First-principles data

Crystal  Space group  Functional  Result
MgRuRhSi  F-43m  AM05  electronic density of states near the Fermi level (within about 0.2 eV) 0.312 states/eV per atom; Fermi velocity averaged over the Fermi surface 7.349 10⁵ m/s
TlSiTe₃  C2/m  r²SCAN  electronic density of states near the Fermi level (within about 0.2 eV) 0.291 states/eV per atom